Task: estimate the PBEsol result for AgCNS (Pnnm).
Answer: min. optical phonon freq. at Γ (imag. as negative) 19.34 cm⁻¹

Task: estimate the rVV10 result for S2 Se4 Sn2 Ti1 (P3m1, No. 156).
Answer: min. optical phonon freq. at Γ (imag. as negative) -60.82 cm⁻¹

Q: What does r2SCAN give for Cl4 Cs1 H2 Rb1 (I422, No. 97)?
A: The min. optical phonon freq. at Γ (imag. as negative) is 36.14 cm⁻¹, the one-third of the trace of the high-frequency dielectric tensor is 2.398, the mean long-wavelength refractive index is 1.548 and the extraordinary minus ordinary refractive index is -0.097.

Task: estimate the r2SCAN result for Ti1 W3 (Immm, No. 71).
Answer: min. optical phonon freq. at Γ (imag. as negative) 146.3 cm⁻¹

Task: estimate the r2SCAN result for Au1 Cu1 In2 Te4 (I-42m, No. 121) (constrained to the AgCuIn2Te4 lattice).
Answer: min. optical phonon freq. at Γ (imag. as negative) 25.16 cm⁻¹

Task: estimate the r2SCAN+D3(BJ) result for γ-GaSe (R3m, No. 160) (+2% [1-100] uniaxial strain, lateral dimensions fixed).
Answer: min. optical phonon freq. at Γ (imag. as negative) 58.94 cm⁻¹

Q: What does HSE06 give for Ba1 La1 O6 Sr1 Ta1 (Cm, No. 8)?
A: The min. optical phonon freq. at Γ (imag. as negative) is 27.36 cm⁻¹.

Task: estimate the r2SCAN result for Nb1 W4 (I4/m, No. 87).
Answer: min. optical phonon freq. at Γ (imag. as negative) 144.3 cm⁻¹

Task: estimate the GFN1-xTB (tight binding) result for Nb2 S7 Te1 W2 (P3m1, No. 156).
Answer: min. optical phonon freq. at Γ (imag. as negative) -25.96 cm⁻¹

Task: estimate the PBEsol result for Ge1 I2 S1 Sr4 (P2/m, No. 10).
Answer: min. optical phonon freq. at Γ (imag. as negative) 49.56 cm⁻¹

Task: estimate the EAM (force field) result for PtPd6Ag (Fm-3m).
Answer: min. optical phonon freq. at Γ (imag. as negative) 79.70 cm⁻¹

Task: estimate the PBEsol+D3(BJ) result for Bi1 F1 S1 (P3m1, No. 156) (remark: doubtful: it relaxed to a cell whose proportions differ from the given one's by over 8%).
Answer: min. optical phonon freq. at Γ (imag. as negative) 130.6 cm⁻¹